Calculated properties

DFT (r2SCAN) gives In2B2AsP3 (Pm) a cell volume V of 147.1 Å³ and a number of atoms in the cell of 8.